MgAl2As2 in R-3m was studied in r²SCAN, where its unit cell volume (hexagonal axes) equals 321.1 Å³ and its number of atoms in the cell equals 15.
CuNbF₆ (copper niobium fluoride) in Fm3̄m, No. 225 was studied in LAK, where its unit cell volume (Z = 4) equals 540.2 Å³.
Within PET-OMAD-S (machine-learned potential), Au2CuSbS4 in I-42m is found to have a unit cell volume of 345.3 Å³ and a number of atoms in the cell of 16.
Within EAM (force field), Ta₃Fe₂ intermetallic in I4/mmm, No. 139 is found to have a unit cell volume of 149.6 Å³ and a number of formula units Z of 2.
Within PET-MAD-S 1.6 (machine-learned potential), Cd₃Hg₂S₂Te₃ in Imm2, No. 44 is found to have a unit cell volume of 624.2 Å³ and a number of formula units Z of 2.
Within r2SCAN+U+rVV10, KNaFe2Cl6 in C2/c is found to have a unit cell volume of 1026 Å³ and a number of formula units Z of 4.
Within MS2, Pd in Fm3̄m, No. 225 is found to have a unit cell volume of 58.37 Å³, a number of atoms in the cell of 4 and a volume per atom of 14.59 Å³.
litharge (PbO) was studied in PBE+D3(BJ), where its unit cell volume equals 80.90 Å³, its number of atoms in the cell equals 4 and its volume per atom equals 20.23 Å³.
BaMnCoP₂ (barium manganese cobalt phosphide) in I4̄m2, No. 119 was studied in GGA-PBEsol, where its unit cell volume equals 173.5 Å³ and its number of formula units Z equals 2.
Within PET-OMAD-S (machine-learned potential), Pd₃Zn intermetallic in I4/mmm, No. 139 is found to have a unit cell volume (Z = 2) of 113.5 Å³.
Te₃I₂ in C2/m, No. 12 was studied in optB86b-vdW, where its unit cell volume (10 atoms) equals 385.3 Å³.
Within r²SCAN, TaCd₁₂ intermetallic in Im3̄, No. 204 is found to have a unit cell volume of 573.1 Å³ and a number of formula units Z of 2.
LaYAgAl intermetallic in P4mm, No. 99 was studied in PET-OMat-S (machine-learned potential), where its unit cell volume (Z = 1) equals 103.0 Å³ and its volume per atom equals 25.75 Å³.
MgBeBN in P63/mmc was studied in r²SCAN, where its unit cell volume equals 133.6 Å³ and its number of atoms in the cell equals 16.
Sc₃InS₆ (scandium indium sulfide) in R3, No. 146 was studied in r2SCAN+rVV10, where its unit cell volume (hexagonal axes, Z = 3) equals 637.8 Å³.
Within r²SCAN, ScGaGe (scandium gallium germanide) in Cmmm, No. 65 is found to have a unit cell volume (12 atoms) of 214.1 Å³ and a volume per atom of 17.84 Å³.